Fe2Rh2Pd3 (R3m, no. 160) was studied in DFT-PBEsol, where its density of states within about 0.2 eV of the Fermi level equals 1.291 states/eV per atom, its spin polarisation near the Fermi level equals 13.83 % and its largest spin moment on one atom equals 2.892 μB. A (0001)-oriented film of NbAu4 (roughly 12 Å in thickness, a {111} face of the cubic parent, outermost gold substituted with silver) was studied in DFT-r2SCAN, where its density of states within about 0.2 eV of the Fermi level equals 0.469 states/eV per atom. CdPt2Al (P4/mmm, no. 123) (in the MgPt2Al lattice) was studied in DFT-PBEsol, where its density of states within about 0.2 eV of the Fermi level equals 0.359 states/eV per atom, its mean Fermi velocity equals 6.682 10⁵ m/s, its shear modulus (Hill average) equals 60.64 GPa, its Young's modulus (Hill average) equals 166.6 GPa, its elastic constant C11 equals 268.5 GPa and its elastic constant C12 equals 188.2 GPa. Within v2-sregTM, a (101)-oriented Nb2Cu surface (I4/mcm, no. 140) (film thickness 3.8 Å) is found to have a density of states within about 0.2 eV of the Fermi level of 1.058 states/eV per atom. Rh2ZnAl (Fm-3m, no. 225) (+2% strain along [001], no Poisson relaxation) was studied in HISS, where its density of states within about 0.2 eV of the Fermi level equals 0.204 states/eV per atom, its mean Fermi velocity equals 10.73 10⁵ m/s, its energy relative to the unstrained cell equals 5.316 meV/atom and its uniaxial stress, positive in tension equals 6.447 GPa. A (10-10) film of Hf2Ni4ZnGa (about 10 Å thick) was studied in DFT-PBEsol, where its density of states within about 0.2 eV of the Fermi level equals 0.577 states/eV per atom. Ti2MoRh (Fm-3m, no. 225) (in the Ti2MoCo lattice) was studied in WC, where its density of states within about 0.2 eV of the Fermi level equals 0.870 states/eV per atom and its mean Fermi velocity equals 3.592 10⁵ m/s. Within DFT-PBEsol, TaVMoRu (P4mm, no. 99) ((100) biaxial strain, ε = +0.5%) is found to have a density of states within about 0.2 eV of the Fermi level of 0.468 states/eV per atom, a mean Fermi velocity of 3.714 10⁵ m/s, an energy relative to the unstrained cell of 1.158 meV/atom and a mean in-plane stress, positive in tension of 2.474 GPa. Within vdW-DF-cx, Pt3B (P6_322, no. 182) is found to have a density of states within about 0.2 eV of the Fermi level of 0.368 states/eV per atom. Within DFT-PBEsol, a (11-20)-oriented HfAuZn4 surface (P6/mmm, no. 191) (film thickness 6.4 Å) is found to have a density of states within about 0.2 eV of the Fermi level of 0.460 states/eV per atom. Within DFT-r2SCAN, indium bismuthide (InBi) (P4/nmm, no. 129) is found to have a density of states within about 0.2 eV of the Fermi level of 0.233 states/eV per atom and a mean Fermi velocity of 6.125 10⁵ m/s. a (100)-oriented LuCoH3 surface (Cmcm, no. 63) (film thickness 5.3 Å) was studied in DFT-PBEsol, where its density of states within about 0.2 eV of the Fermi level equals 0.382 states/eV per atom and its largest spin moment on one atom equals 0.887 μB. Within revTPSS, YNiGe2 (Cmcm, no. 63) is found to have a density of states within about 0.2 eV of the Fermi level of 0.421 states/eV per atom. Within DFT (LDA), TiRh5 (Cmmm, no. 65) is found to have a density of states within about 0.2 eV of the Fermi level of 1.083 states/eV per atom. CaGa6 (P4/mmm, no. 123) (in the SrGa6 lattice) was studied in BLYP, where its density of states within about 0.2 eV of the Fermi level equals 0.335 states/eV per atom. Within DFT (LDA), brucite-type H2CoO2 is found to have a density of states within about 0.2 eV of the Fermi level of 0.898 states/eV per atom, a spin polarisation near the Fermi level of -99.98 % and a largest spin moment on one atom of 2.502 μB. Within DFT-PBEsol, a (001)-oriented Ti5Se4 surface (I4/m, no. 87) (film thickness 5.1 Å) is found to have a density of states within about 0.2 eV of the Fermi level of 0.968 states/eV per atom. Within rev-vdW-DF2, ε-Ti2N (P42/mnm) is found to have a density of states within about 0.2 eV of the Fermi level of 0.481 states/eV per atom. PdGeSe4 (P2/m, no. 10) was studied in DFT (LDA), where its density of states within about 0.2 eV of the Fermi level equals 0.213 states/eV per atom. Within r²SCAN+SOC, ordered Hf0.5Ti0.5Rh3 (P4/mmm, no. 123) ((001) biaxial strain, ε = -1.2%) is found to have a density of states within about 0.2 eV of the Fermi level of 0.851 states/eV per atom. MoPt (Pmma, no. 51) (+0.5% strain applied along the [001] axis) was studied in LAK, where its density of states within about 0.2 eV of the Fermi level equals 0.583 states/eV per atom, its mean Fermi velocity equals 4.440 10⁵ m/s, its energy relative to the unstrained cell equals 0.430 meV/atom and its uniaxial stress, positive in tension equals 1.960 GPa. Ca2BiS (R-3m) was studied in r²SCAN+SOC, where its density of states within about 0.2 eV of the Fermi level equals 0.349 states/eV per atom and its mean Fermi velocity equals 5.443 10⁵ m/s. PtAl3 (P6_3/mmc, no. 194) was studied in DFT-r2SCAN, where its density of states within about 0.2 eV of the Fermi level equals 0.398 states/eV per atom. TaV3Si2C2 (P3m1, no. 156) was studied in DFT-r2SCAN, where its density of states within about 0.2 eV of the Fermi level equals 0.412 states/eV per atom. palladium diselenide (PdSe2) (Pnnm, no. 58) (in the NiSe2 lattice) was studied in DFT-r2SCAN, where its density of states within about 0.2 eV of the Fermi level equals 0.519 states/eV per atom. Within DFT-r2SCAN, a (001)-oriented film of MgZrSb (≈7-Å-thick layer, indices in the ordered crystal's lattice basis) is found to have a density of states within about 0.2 eV of the Fermi level of 0.490 states/eV per atom. LaTaNbCu2 (I-4m2, no. 119) (in the LaTaNbIr2 lattice) was studied in DFT-HSE06, where its density of states within about 0.2 eV of the Fermi level equals 0.986 states/eV per atom. Within TM, TiNi3 (I4/mmm, no. 139) is found to have a density of states within about 0.2 eV of the Fermi level of 0.787 states/eV per atom and a mean Fermi velocity of 2.231 10⁵ m/s. NiMo7 (P4/mmm, no. 123) (in the TiMo7 lattice) was studied in DFT (LDA), where its density of states within about 0.2 eV of the Fermi level equals 0.934 states/eV per atom. Within DFT-r2SCAN, ordered In0.5Ga0.5 (P-6m2, no. 187) is found to have a density of states within about 0.2 eV of the Fermi level of 0.428 states/eV per atom, a mean Fermi velocity of 14.15 10⁵ m/s, a Drude plasma energy (mean over directions) of 10.75 eV, a Drude plasma energy (in the basal plane) of 10.45 eV, a Drude plasma energy (along c) of 11.33 eV and a resistivity times mean free path, ρλ (mean over directions) of 6.700 10⁻¹⁶ Ω m². fcc Ir (Fm-3m) (-3% biaxial strain in the (110) plane) was studied in DFT-PBEsol, where its density of states within about 0.2 eV of the Fermi level equals 0.860 states/eV per atom, its mean Fermi velocity equals 8.167 10⁵ m/s, its energy relative to the unstrained cell equals 71.94 meV/atom and its mean in-plane stress, positive in tension equals -28.47 GPa. Within HISS+SOC, La2InNiB2N2 (P-4m2) is found to have a density of states within about 0.2 eV of the Fermi level of 0.251 states/eV per atom.